DFT results

We ran DFT (r2SCAN) on tetragonal Li₆CuO₄ (P4₂/nmc) and found that its energy above the hull (EAH) is 55 meV/atom, its cohesion energy is 3.98 eV per atom and its mass density is 2.90 g/cm3.
When orthorhombic BaHoAgSe₃ (Cmcm) is calculated with r²SCAN+rVV10 (remark: 4f levels left out), the energy above the hull (EAH) is 0.0 meV/atom and the mass density is 6.78 g/cm3.
When CsUOsO6 (Imma) is calculated with DFT (r2SCAN), the energy above the hull (EAH) is 0.0 meV/atom, the cohesion energy is 5.80 eV per atom, the mass density is 7.19 g/cm3 and the formation energy per atom including spin-orbit coupling is -2.352 eV per atom.
When monoclinic Na₂UTe₂O₁₀ (C2/m) is calculated with DFT (r2SCAN), the energy above the hull (EAH) is 28 meV/atom, the cohesion energy is 4.57 eV per atom, the mass density is 5.55 g/cm3 and the formation energy per atom including spin-orbit coupling is -1.869 eV per atom.